{"formula": "LaPt3", "sg": "Pm-3m", "case": "(111) surface", "xc": "r2SCAN+rVV10", "work function [eV]": 3.81}